Computed values

Q: What does DFT-r2SCAN give for disodium phosphate (Na2HPO4) [#14]?
A: The H–O nearest-neighbor distance is 1.02 Å, the P–O nearest-neighbor distance is 1.51 Å and the Na–O nearest-neighbor distance is 2.28 Å.

Task: estimate the DFT-r2SCAN result for Ag3Ba4 [#166].
Answer: calculated bandgap 0.00 eV

Q: What does DFT-PBEsol give for Al3MnNi2Y3 [#189] (spins 120° spiral)?
A: The mean nearest-neighbour (NN) spacing is 2.692 Å.

Task: estimate the PET-OMAD-S (machine-learned potential) result for Te incorporated on the S sublattice (Te(S)) (site 4 of 4) in Pb6MgS7 [#2] (1 in 14).
Answer: substitution energy E_sub 0.81 eV

Task: estimate the r2SCAN+rVV10 with HSE06 band edges result for a film of Cr(110) on antifluorite-structured Li2O(111).
Answer: n-SBH 5.08 eV

Q: What does DFT-HSE06 give for the (11-20) surface of GaCr(BO3)2 [R-3] (ending in O over 2 O, from the bulk band edges)?
A: The surface ionization energy is 8.51 eV.

Q: What does DFT-r2SCAN give for Mo3BaSe3 [#176]?
A: The ΔEf is -0.98 eV per atom.

Q: What does r2SCAN+rVV10 give for Na2TlGdI6 [C2]?
A: The local magnetic moment on Gd is 7.01 μB.